Compound	Space group	Method	Result
TaZn	P4/mmm	PET-MAD-S 1.6 (machine-learned potential)	cell volume 31.40 Å³; number of atoms in the cell 2
ordered Rb3.5K0.5HClBr2	Cm	r²SCAN	unit-cell volume (32 atoms) 1169 Å³
Mn2Fe4PdNi5	Pmm2	GGA-PBEsol	unit-cell volume (Z = 1) 134.9 Å³
CaAg2Ga	Pnma	r²SCAN	volume of the conventional unit cell (16 atoms) 331.7 Å³; volume per atom 20.73 Å³
BaCoO2	P3_121	r²SCAN+rVV10	unit-cell volume 195.8 Å³; number of atoms in the cell 12; volume per atom 16.32 Å³
bayerite H3AlO3	P21/c	PBE+D3(BJ)	volume of the conventional unit cell 201.5 Å³; number of formula units Z 4; volume per atom 7.195 Å³
CuPt-ordered In0.5Al0.5P	-	GGA-PBE	conventional cell volume (hexagonal axes) 282.5 Å³; number of atoms in the cell 12
Y2MnCo2	Immm	r²SCAN	unit cell volume (10 atoms) 188.3 Å³; volume per atom 18.83 Å³